First-principles data

| formula | symmetry | functional | formation energy per atom [eV atom⁻¹] |
|---|---|---|---|
| Be1 Cd1 N4 Si2 | I-4 | r2SCAN | -0.90 |
| ordered Ba<sub>2</sub>CuSb<sub>1.5</sub>P<sub>0.5</sub> | Cm | PET-MAD-S 1.6 (machine-learned potential) | -0.94 |